crystal	symmetry	functional	remark	result
antiperovskite Mn3PdN	-	DFT-PBE	-	net moment 0.00 μB/formula unit
tetragonal Ta5B3	I4/mcm	DFT-PBE	-	magnetic moment 0.00 μB per formula unit
monoclinic HfS3	P21/m	DFT (r2SCAN)	-	total magnetic moment per formula unit 0.00 μB
monoclinic Ag4MnSeO6	C2/c	PBE+U	-	total magnetic moment 0.00 μB per formula unit
tetragonal NaHg2OsO4	I-4m2	r²SCAN+rVV10	-	magnetic moment 0.00 μB/formula unit
tetragonal VFePd6	P4/mmm	DFT (r2SCAN)	-	magnetic moment 5.96 μB/formula unit
tetragonal ErMoGa5	P4/mmm	DFT (r2SCAN)	4f moments left out	magnetic moment 1.03 μB/formula unit
cubic Ti3VC3N	Pm-3m	DFT (r2SCAN)	-	net magnetic moment 0.00 μB/formula unit
monoclinic Cu4MnTe3Se	Cm	DFT-PBEsol	another spin order may be lower	net magnetic moment 3.05 μB/formula unit
rhombohedral CePrH4	R-3m	DFT-PBEsol	another spin order may be lower	total spin moment per formula unit 3.1 μB
triclinic Al2O2(CO3)	P-1	r²SCAN+rVV10	-	magnetic moment 0.00 μB per formula unit
TbRu2B2	I4/mmm	DFT-PBEsol	another spin order may be lower	net moment 6.13 μB/formula unit
CoS2	Pa-3	DFT-PBE	-	magnetic moment 0.89 μB/formula unit
hexagonal HgVSe2	P63/mmc	r²SCAN+rVV10	-	magnetic moment per formula unit 0.00 μB
V2SnWS8	Pmm2	DFT-PBEsol	another spin order may be lower	net moment per formula unit 1.21 μB
Sr2PdH4	R3m	r²SCAN+rVV10	-	total magnetic moment 0.00 μB per formula unit
tetragonal MnAl	P4/mmm	DFT (LDA)	other calculations of this phase find no net moment	magnetic moment per formula unit 2.07 μB
V3Mn4Si	Pmmm	SOGGA	doubtful; another spin order may be lower	net magnetic moment 1.38 μB/formula unit
monoclinic GdCu3O6	C2/m	DFT (r2SCAN)	the magnetic order is undecided	total spin moment per formula unit 7.0 μB
tetragonal Zr3Al2	P42/mnm	DFT (r2SCAN)	-	total spin moment 0.2 μB/formula unit
tetragonal Cr2HfCN2	I4/mmm	AM05	not the ground state	magnetic moment per formula unit 4.80 μB
hexagonal ReCoGe	P-62m	LDA (VWN)	-	total magnetic moment per formula unit 0.00 μB
tetragonal VSnO4	I41md	GAM	other calculations of this phase find no net moment	net moment 1.00 μB/formula unit
monoclinic Ta4WSb3As	Cm	r²SCAN+rVV10	-	magnetic moment 0.00 μB per formula unit